Simulation summary

Formula & Symmetry & Method & Remark & Mixing enthalpy with respect to Cm Sn$_{2}$Sb$_{2}$Se$_{5}$ and Cm Sn$_{2}$Sb$_{2}$Te$_{5}$ [meV atom⁻¹] \\
\hline
Sn2Sb2Te3Se2 & Cm & GGA-PBEsol & doubtful: the cell and its end members may not have kept one structure & 19.60 \\